Computed values

Compound & Symmetry & Case & Theory & Remark & Result \\
\hline
V3GaN & Cmcm & no spin & DFT-r2SCAN & - & volume 12 Å³ per atom \\
Nb$_2$O$_3$F$_3$ & R$\bar{3}$m, rhombohedral & - & DFT-r2SCAN & - & magnetic moment 0.0 μB per atom \\
Mg4CdS5 & I-4m2 & - & DFT-r2SCAN & signs depend on the cell's orientation & ions' part of the Pockels coefficient (r51) -0.13 pm/V; ions' part of the Pockels coefficient (r13) -0.21 pm/V \\
Mn2AlPb & I4mm & on the lattice of Mn2AlGe & DFT-r2SCAN & - & lowest optical phonon at the zone centre (negative if imaginary) 82.84 cm⁻¹ \\